Simulation summary

Q: What does rSCAN give for GaAlSb$_{2}$ in No. 115?
A: The cell volume (4 atoms) is 116.9 Å³.

Task: estimate the GGA-PBEsol result for Si$_{3}$Ge$_{2}$Sn in No. 156.
Answer: unit cell volume (Z = 1) 139.3 Å³

Q: What does AM05 give for Mg$_{2}$Pd in No. 164?
A: The unit cell volume (6 atoms) is 103.3 Å³.

Task: estimate the r2SCAN+D3(BJ) result for chalcopyrite CdSnAs$_{2}$.
Answer: volume of the conventional unit cell 446.9 Å³ and number of atoms in the cell 16

Task: estimate the r²SCAN result for Be$_{3}$ZnGe$_{4}$As$_{8}$ in No. 81.
Answer: cell volume V (Z = 1) 327.4 Å³

Q: What does bond-order (force field) give for CdZn3Te4 in R3m?
A: The unit cell volume (hexagonal axes) is 693.7 Å³ and the number of formula units Z is 3.

Task: estimate the r²SCAN result for NbTi$_{5}$C$_{6}$ in No. 164.
Answer: unit cell volume (Z = 1) 124.0 Å³ and volume per atom 10.33 Å³

Task: estimate the r²SCAN result for Th2C in R-3m.
Answer: unit cell volume (hexagonal axes, 9 atoms) 224.4 Å³ and volume per atom 24.93 Å³

Task: estimate the r2SCAN+D3(BJ) result for Bi4As2O3 in P-3m1.
Answer: unit cell volume 183.2 Å³, number of atoms in the cell 9 and volume per atom 20.35 Å³

Q: What does PET-OMat-S (machine-learned potential) give for spinel Sn$_{3}$N$_{4}$?
A: The cell volume (56 atoms) is 763.2 Å³.

Q: What does SevenNet-0 (machine-learned potential) give for Hf2TiMoSi8 in P2?
A: The volume of the conventional unit cell is 179.8 Å³ and the number of atoms in the cell is 12.

Q: What does r2SCAN+rVV10 give for IrSb2O5 in Cc?
A: The cell volume is 1576 Å³, the number of atoms in the cell is 128 and the volume per atom is 12.31 Å³.

Q: What does GGA-PBE give for YNbO$_{4}$ in No. 141?
A: The volume of the unit cell (Z = 4) is 356.4 Å³ and the volume per atom is 14.85 Å³.

Q: What does r²SCAN give for CoCuW$_{2}$P$_{4}$ in No. 164?
A: The volume of the unit cell is 109.8 Å³ and the number of formula units Z is 1.

Q: What does r²SCAN give for Ir$_{5}$Pt in No. 123?
A: The unit-cell volume (6 atoms) is 86.32 Å³ and the volume per atom is 14.39 Å³.

Q: What does GGA-PBEsol give for Mo2V2C3 in R3m?
A: The volume of the conventional unit cell (hexagonal axes) is 216.2 Å³, the number of formula units Z is 3 and the volume per atom is 10.29 Å³.